Calculated properties

Crystal	Space group	Theory	Remark	Phonon frequency ω of the strongest Raman-active mode with 120 < ω < 400 cm⁻¹ [cm⁻¹]
aluminum orthotantalate	C2/m, monoclinic	DFT (r2SCAN)	with a line 97% as strong at 241 cm⁻¹	283